Calculated properties

r²SCAN, from the optical spectrum run on WMo3 (space group Fm-3m) finished: free-carrier plasma frequency ω_p = 7.39 eV
r²SCAN run on LaAg2TeO6 (space group P21/c) finished: fractional change in magnetic moment per fractional change in volume = 0.29, modulus of hydrostatic compression = 117 GPa
GGA-PBEsol run on GaAl2BN4 (space group I-4), -3% biaxial strain in the (001) plane finished: strain energy per atom = 19.85 meV atom⁻¹, average in-plane normal stress (+ tensile, − compressive) = -11.53 GPa
r²SCAN+rVV10 run on WMoTeSe3 (space group P-6m2), at 300 K finished: median velocity of phonons carrying heat along the worst-conducting direction = 1.3 km s⁻¹, median lifetime of heat-carrying phonons along the direction of lowest thermal conductivity = 150 ps
HSE run on potassium phosphide (space group P63/mmc), (0001)-oriented surface, K-terminated, with KP beneath, from the bulk band edges finished: surface ionization energy = 2.3 eV
HSE run on AuGaO2 (space group P63/mmc) finished: calculated band gap = 1.1 eV
HSE run on Ce3PN5 (space group I4/mcm) finished: calculated E_g^dir = 0.23 eV
HSE run on BaLaMnS4 (space group Cmcm) finished: calculated band gap in one spin channel = 2.03 eV
r²SCAN+D3(BJ) run on Zr2Sn2S7Se (space group Pm) (remark: doubtful: the gap is so narrow that the bands may be inverted) finished: harmonic mean of the directional hole effective masses = 0.860 mₑ
HSE run on ScSi(010)/Si(001) contact with Ge dopant atoms on interfacial Si sites, 1.69×10¹⁴ per cm² (remark: the Fermi level reaches a band edge; an idealized interface; the same calculation in r2SCAN failed its lab check) finished: Schottky barrier height for electrons = -0.01 eV, Φ_Bp = 1.16 eV
mBJ run on KGaTe2 (space group Cccm) finished: calculated smallest direct gap = 1.905 eV
r²SCAN + spin-orbit coupling run on YIn3S6 (space group P21/m) finished: r2SCAN gap with SOC = 1.57 eV
r²SCAN+U run on BiCu2O4 (space group Fddd) finished: calculated E_gap with SO coupling = 0.00 eV
r²SCAN run on V4AuGeN2 (space group P-6m2) finished: intensity reflection coefficient at 450 nm = 50 %, intensity reflection coefficient at 550 nm = 59 %, intensity reflection coefficient at 633 nm = 60 %, intensity reflection coefficient at 650 nm = 60 %
r²SCAN run on Sc4AsTe3 (space group Cmmm) finished: high-frequency edge of the phonon DOS = 254 cm^-1, average phonon frequency = 147 cm^-1, Debye temperature from the mean phonon frequency = 282 K, largest gap in the phonon spectrum = 0 cm^-1, zero-point energy = 27.4 meV atom⁻¹, specific isochoric heat capacity c_v at T = 298 K = 0.298 J g⁻¹ K⁻¹
HSE06 + spin-orbit coupling run on In0.3125Ga0.6875Sb/In0.25Ga0.75As0.25Sb0.75 on InAs(110) finished: conduction band discontinuity ΔE_c (positive if higher in In0.25Ga0.75As0.25Sb0.75) = -0.258 eV, valence band discontinuity ΔE_v (positive if higher in In0.3125Ga0.6875Sb) = 0.213 eV, calculated band gap of In0.3125Ga0.6875Sb = 0.415 eV, calculated band gap of In0.25Ga0.75As0.25Sb0.75 = 0.370 eV
r²SCAN run on GdFeB4 (space group Pbam) finished: second-order elastic constant C11 = 493 GPa, second-order elastic constant C12 = 65.5 GPa, second-order elastic constant C13 = 69.3 GPa, second-order elastic constant C22 = 487 GPa, second-order elastic constant C23 = 74.9 GPa, second-order elastic constant C33 = 348 GPa
HSE run on Ni8In2Se (space group P4/mmm) finished: calculated E_gap with SO coupling = 0.00 eV
r²SCAN+rVV10 with HSE06 band edges run on Fdd2 Au2O3(110) on P4mm PbTiO3(100) finished: valence band discontinuity ΔE_v (positive if higher in Au2O3) = -1.05 eV, conduction band discontinuity ΔE_c (positive if higher in Au2O3) = -1.41 eV
r²SCAN+rVV10 run on C10H16O4S2 (space group P-1) finished: second-order elastic constant C45 = 4.1 GPa, second-order elastic constant C46 = 0.5 GPa, second-order elastic constant C56 = -0.5 GPa
PET-MAD-S 1.6 (machine-learned potential) run on Ta14AuS2 (space group R-3), N substituting for S, 1 in 4 finished: substitution energy E_sub = 0.4 eV
GGA-PBEsol run on GaAl4As5 (space group I-4m2) finished: wavenumber of the lowest-lying optical phonon at the Brillouin zone centre (negative if imaginary) = 64.14 cm^-1, mean high-frequency relative permittivity = 10.22, average κ_L at 300 K = 37.62 W/m·K, phonon thermal conductivity perpendicular to the c-axis at 300 K = 43.15 W/m·K, isotropic average of the lattice thermal conductivity tensor at 300 K in the absence of isotopic disorder = 37.84 W/m·K, n_∞ (orientational average) = 3.197
r²SCAN+U run on vanadium dioxide (space group Pca21), (010)-oriented surface, O-terminated, with V, O and O beneath, from the bulk band edges finished: CBM depth below vacuum = 5.9 eV
PET-OMat-S (machine-learned potential) run on MgNi3Ag2 (space group P-3m1), on the lattice of MgPd3Ag2 finished: wavenumber of the lowest-lying optical phonon at the Brillouin zone centre (negative if imaginary) = 57.15 cm^-1